Computed values

- C15b HfNi₅: the RPA on a reaction (on r2SCAN's orbitals) energy released on reaction with solid S (RPA) 1.74 eV per S atom
- FePt₂Cu (space group #123), reaction: uptake_S: the RPA on a reaction (on r2SCAN's orbitals) energy released on reaction with solid S (RPA) 0.61 eV per S atom